crystal; space group; theory; nearest neighbours (Mn–As) [Å]; nearest neighbours (Ca–As) [Å]
CaMn2As2; I4/mmm; r²SCAN; 2.52; 3.28